DFT results

crystal  symmetry  case  functional  remark  result
Ir$_6$BeZnGa$_4$(111) surface  P4mm  -  GGA-PBEsol  -  specific surface energy 2.06 J/m^2
Ta$_4$Zn$_3$  P6/mmm  -  r²SCAN  -  Im(ε) at 633 nm 24
InNb$_2$S$_4$  Imm2  -  r²SCAN  -  V$_{zz}$(In) 2.63 ×10²¹ V/m²; (V$_{xx}$ − V$_{yy}$)/V$_{zz}$ at the In site 0.76; absolute value of eQV_zz/h at the indium nucleus 49.1 MHz; highest-frequency In NQR line 7.78 MHz; V$_{zz}$(Nb) -4.24 ×10²¹ V/m²; (V$_{xx}$ − V$_{yy}$)/V$_{zz}$ at the Nb site 0.01
SrNi2Sn2  P4/nmm  -  r²SCAN  -  energy width ΔE of the hyperbolic window 0.00 eV; avg. Im ε$_{inter}$ for λ from 800 to 2500 nm 37
Cs2Sr2NpO6  C2/m  -  HSE06  -  theoretical band gap 4.29 eV
Sr2MnCrN4  Pmmn  -  r²SCAN  -  V$_{zz}$(Sr) 10.3 ×10²¹ V/m²; (V$_{xx}$ − V$_{yy}$)/V$_{zz}$ at the Sr site 0.41; absolute value of eQV_zz/h at the strontium nucleus 76.3 MHz; highest-frequency Sr NQR line 12.5 MHz; V$_{zz}$(Mn) -3.23 ×10²¹ V/m²; (V$_{xx}$ − V$_{yy}$)/V$_{zz}$ at the Mn site 0.04
BaPdTe  P63/mmc  neutral Ba vacancy, 24-atom cell, from the pure elements  SOGGA  -  defect formation energy 3.77 eV
Ba$_2$Ge$_2$Bi  Cmmm  -  r²SCAN+rVV10  -  V$_{zz}$(Ba) 7.38 ×10²¹ V/m²; (V$_{xx}$ − V$_{yy}$)/V$_{zz}$ at the Ba site 0.13; absolute value of eQV_zz/h at the barium nucleus 42.1 MHz; highest-frequency Ba NQR line 21.1 MHz; V$_{zz}$(Ge) -10.7 ×10²¹ V/m²; (V$_{xx}$ − V$_{yy}$)/V$_{zz}$ at the Ge site 0.03
V$_2$WRu$_9$  R3m  -  r²SCAN  -  density of states at the Fermi level with spin-orbit coupling 1.06 per eV per atom; cohesive energy with SOC 6.07 eV per atom
LaFeGeN  P4/nmm  -  r²SCAN  -  CIELAB lightness L* 66; CIELAB a* 7; yellowness (b*) 1; C* 7
BaPt$_2$As$_2$  I4/mmm  -  HSE06  -  theoretical band gap 0.00 eV
gallium tantalate (GaTaO$_4$)  Cmmm  n-type conduction  HSE06 with spin–orbit coupling  -  thermoelectric power at 300 K and a carrier density of 1e+18 cm⁻³ -456 μV/K; thermoelectric power at 300 K and a carrier density of 1e+19 cm⁻³ -262 μV/K; thermoelectric power at 300 K and a carrier density of 1e+20 cm⁻³ -101 μV/K; thermoelectric power at 300 K and a carrier density of 1e+21 cm⁻³ -34 μV/K
MnAl(001)/CaS(100), coincidence cell 2  -  -  r²SCAN+rVV10 with HSE06 band edges  this method failed a lab check: a barrier's change between two metals on one substrate  Φ$_{Bn}$ 0.507 eV; Φ$_{Bp}$ 2.89 eV
GaIrCl$_6$  C2  -  r²SCAN+rVV10  -  CB effective mass m$_n$* within the layers 4.8 m_0; electron density-of-states effective mass 11 m_0; conduction-band effective DOS at 300 K 8.6e+20 cm⁻³; gap to the next-higher conduction band 0.07 eV; hole mass 2.4 m_0; in-plane hole effective mass 2.3 m_0
Mg$_4$IrPt$_3$  P4/mmm  -  r²SCAN  -  PDOS(E$_F$) of iridium 5d orbitals per eV per atom of Ir 0.34; PDOS(E$_F$) of platinum 5d orbitals per eV per atom of Pt 0.26
PbOsO$_3$  Fd$\bar{3}$m  189Os nuclear gamma resonance (NGR) spectrum  r²SCAN  -  δ(Os) relative to the ¹⁸⁹Ir source 0.59 mm/s